First-principles data

YCr2S4 (Imma) / r²SCAN / hole mass (along a): 0.49 m_e / hole mass (along b): 0.54 m_e
tetragonal intermetallic Ni₂Pd₅Cu₄Au (P4/mmm), double counting: fixed, bands: pbesol, kelvin: 600 / PBEsol+DMFT at 600 K with a fixed double counting / magnetic ions' share of the states at the poorer edge of the gap by DMFT, taken as 0 if there is no gap or a wide band sets it: 0.00 %
tetragonal Ca₄Sb₂Te (I-42d), at 600 K / r2SCAN+rVV10 / cubic forces at classical thermal displacements percent of harmonic: 26 / four phonon percent of heat carrying phonons scattering: 10 / tunnelling percent of conductivity: 25
orthorhombic intermetallic Nb₃Be₃Ga₂(114) slab (Cmcm) / r²SCAN / work function: 4.57 eV
rhombohedral strontium lanthanum tantalum oxide Sr₂LaTaO₆ (R-3) / B3LYP / calculated smallest direct gap: 5.771 eV / shear modulus (Hill average): 53.38 GPa / Young's modulus (Hill average): 140.0 GPa / elastic constant C11: 223.6 GPa / elastic constant C12: 101.2 GPa / elastic constant C13: 70.62 GPa
monoclinic intermetallic Ti₅Co₂Pd₁₃ (C2/m), double counting: fixed, bands: pbesol, kelvin: 600 / PBEsol+DMFT at 600 K with a fixed double counting / magnetic ions' share of the states at the poorer edge of the gap by DMFT, taken as 0 if there is no gap or a wide band sets it: 0.00 %
Hf4AuSnN2 (P-6m2), (11-20) surface, 6.5 Å film / r2SCAN+SOC / density of states within about 0.2 eV of the Fermi level: 0.532 states/eV per atom
monoclinic intermetallic VFe₂Pt₈ (C2/m) / r²SCAN / shear modulus: 86.7 GPa / Young's modulus: 232 GPa / Poisson ratio: 0.34 / density: 17.7 g/cm³ / hydrostatic bulk modulus: 235 GPa / universal anisotropy index: 0.61
Sr3LaMnCrO8 (Amm2) / r2SCAN+U / energy of formation: -2.97 eV/atom
monoclinic thallium lead protactinium selenide Tl₂Pb₃PaSe₆ (C2/m) / r2SCAN+rVV10 / calculated least direct gap: 0.61 eV / calculated band gap with spin-orbit coupling: 0.00 eV
triclinic C₁₆H₁₁AgF₂N₃O₂P (P-1) / r2SCAN+rVV10 / energy of formation: -0.21 eV/atom
orthorhombic GeTe (Pnma) / r2SCAN+rVV10 / density: 5.87 g/cm³ / energy above competing phases: 57 meV/atom / cohesive energy: 3.29 eV/atom; vs experimental value: GeTe (R3m): density 6.14 g/cm³, cohesive energy 3.05 eV per atom (heats of formation)